According to r²SCAN+rVV10, Ca₃La₃Pt₄ in R3̄ has a total magnetic moment of 0.00 μB/formula unit.
According to HSE06, RbS₆Tb₃Tl₂ in C2/m (remark: another spin order may be lower) has a net moment per formula unit of 18.0 μB.
At the r²SCAN+rVV10 level, Br₁₀PtTb₆ in P1̄ (remark: 4f moments left out) shows a magnetic moment per formula unit of 0.00 μB.
At the r²SCAN+rVV10 level, Cs₂S₈SrU₃ in R3m shows a total spin moment of 6.00 μB/formula unit.
At the r²SCAN level, Nb₅Pt₃ in P6₃/mcm (remark: the magnetic order is undecided) shows a total spin moment of 1.47 μB/formula unit.
According to r²SCAN, B₃Li₄N₃Se₂ in R32 has a total moment μ_tot of 0.00 μB per formula unit.
At the r²SCAN level, MnSi₂Zr₃ in Pnma shows a total spin moment per formula unit of 0.00 μB.
At the LDA level, Ba₂CdH₆ in Fm3̄m shows a net moment per formula unit of 0.00 μB.
At the r²SCAN level, CdHg₂S₄Zn in Pmm2 shows a magnetic moment per formula unit of 0.00 μB.
According to r²SCAN+rVV10, Ba₂Cl₆Mg in I4/m has a magnetic moment of 0.00 μB per formula unit.
According to HSE06+D3, bismuth sulfide in Pnma has a magnetic moment of 0.00 μB/formula unit.
According to r²SCAN, Au₄MoO₄ in P2/c has a net moment per formula unit of 0.00 μB.
At the r²SCAN level, BaO₈PbW₂ in I4̄m2 shows a total magnetic moment of 0.00 μB per formula unit.
At the r²SCAN+SOC level, Al₂Fe₃Si in P3̄m1 shows a net moment per formula unit of 0.09 μB.
According to r²SCAN+rVV10, CdFrGdTe₃ in Cmcm has a total spin moment of 0.00 μB per formula unit.
According to r²SCAN, Al₁₂V in Im3̄ has a magnetic moment of 1.58 μB/formula unit.
At the r²SCAN+rVV10 level, Hf₂N₂Te in I4/mmm shows a net magnetic moment of 0.00 μB per formula unit.
According to LDA+U+SOC, Co₄GdMn in F4̄3m (remark: not the ground state) has a magnetic moment of 15.77 μB per formula unit.
According to EV93, Al₂GdSi₂ in P3̄m1 has a total magnetic moment of 7.05 μB per formula unit.
At the r²SCAN+rVV10 level, As₂Ca₂Mg in Cmc2₁ shows a net magnetic moment of 0.00 μB/formula unit.
At the HSEsol level, Co₂Fe₂NiPt in P4/mmm (remark: another spin order may be lower) shows a total magnetic moment per formula unit of 11.62 μB.
At the r²SCAN level, FeP₄Si₄ in P1 shows a total moment μ_tot of 0.00 μB per formula unit.
At the r²SCAN+rVV10 level, As₂Cu₂Hf in P3̄m1 shows a total spin moment of 0.00 μB per formula unit.
At the PBE level, AsFe₂Ti in I4/mmm shows a total magnetic moment of 0.00 μB/formula unit.
At the r²SCAN level, Ga₂Ge in Cmce shows a total magnetic moment per formula unit of 0.00 μB.
According to r²SCAN, Au₁₀TaV in Imm2 (remark: not the ground state) has a total spin moment of 2.53 μB/formula unit.
At the r²SCAN level, AlCo₇ in P6̄m2 shows a magnetic moment of 11.59 μB per formula unit.
According to rev-vdW-DF2, 2H-VS2 in P63/mmc (remark: other calculations of this phase find no net moment) has a net moment of 0.76 μB/formula unit.
At the r²SCAN+U level, CrF₆KSr in P31c (remark: the magnetic order is undecided) shows a magnetic moment of 3.00 μB per formula unit.
At the r²SCAN level, InNi₃S₂Sn in R3̄m (remark: the magnetic order is undecided) shows a magnetic moment of 0.27 μB/formula unit.
According to r²SCAN, BaHLuO₂ in P2₁2₁2₁ has a magnetic moment of 0.00 μB/formula unit.
According to r²SCAN, GeRa₂ in Fm3̄m has a total magnetic moment of 0.00 μB/formula unit.